{"formula": "Cs3Bi2Cu3O6", "sg": "R-3m", "xc": "hybrid DFT (HSE06)", "unit cell volume (hexagonal axes, 42 atoms) [Å³]": 1026}
{"formula": "rhombohedral lanthanum vanadium oxide LaVO3", "sg": "R-3c, no. 167", "xc": "DFT (PBEsol)", "unit cell volume (hexagonal axes) [Å³]": 353.3, "number of formula units Z": 6}
{"formula": "Mo3Ru2", "sg": "R-3m", "xc": "MACE-MPA-0 (machine-learned potential)", "unit cell volume (hexagonal axes, Z = 3) [Å³]": 229.5}
{"formula": "tetragonal FePt2Au intermetallic", "sg": "P4/mmm, no. 123", "xc": "DFT (r2SCAN)", "unit cell volume (Z = 1) [Å³]": 61.07}
{"formula": "tetragonal LaPd4Pt2 intermetallic", "sg": "I4/mmm, no. 139", "xc": "DFT (r2SCAN)", "unit cell volume [Å³]": 245.1, "number of atoms in the cell": 14, "volume per atom [Å³]": 17.51}
{"formula": "orthorhombic GaIn4P4As", "sg": "Imm2, no. 44", "xc": "r2SCAN+D3(BJ)", "unit cell volume [Å³]": 495.3, "number of atoms in the cell": 20}
{"formula": "In2Al3N4As", "sg": "R3m", "xc": "hybrid DFT (HSE06)", "unit cell volume (hexagonal axes) [Å³]": 431.1, "number of formula units Z": 3}
{"formula": "tetragonal CoNi3 intermetallic", "sg": "I4/mmm, no. 139", "xc": "hybrid DFT (HSE06)", "remark": "doubtful: it relaxed to a cell whose proportions differ from the given one's by over 8%", "unit cell volume [Å³]": 89.22, "number of atoms in the cell": 8}
{"formula": "tetragonal potassium iridium arsenide KIr2As2", "sg": "I4/mmm, no. 139", "xc": "DFT (r2SCAN)", "unit cell volume (Z = 2) [Å³]": 216.7}
{"formula": "orthorhombic rubidium palladium selenide Rb2Pd3Se4", "sg": "Fddd, no. 70", "xc": "r2SCAN+rVV10", "unit cell volume [Å³]": 1889, "number of formula units Z": 8}
{"formula": "trigonal Pd3P2S8", "sg": "P-3m1, no. 164", "xc": "PBE+D3(BJ)", "unit cell volume (Z = 1) [Å³]": 289.7, "volume per atom [Å³]": 22.29}
{"formula": "double perovskite ReYSr2O6", "xc": "DFT (r2SCAN)", "unit cell volume [Å³]": 277.0, "number of formula units Z": 2}
{"formula": "cubic Rb4ICl3", "sg": "Pm-3m, no. 221", "xc": "PET-OMAD-S (machine-learned potential)", "unit cell volume [Å³]": 313.7, "number of formula units Z": 1}
{"formula": "AlB2Sb3", "sg": "P3m1", "xc": "rMS-RPBEl", "unit cell volume (6 atoms) [Å³]": 132.2}
{"formula": "orthorhombic Ta4NbMo intermetallic", "sg": "Amm2, no. 38", "xc": "PET-OMAD-S (machine-learned potential)", "unit cell volume [Å³]": 206.3, "number of formula units Z": 2}
{"formula": "AuSe", "sg": "C2/m", "xc": "B3LYP", "remark": "it relaxed far from the starting structure", "unit cell volume (8 atoms) [Å³]": 491.8}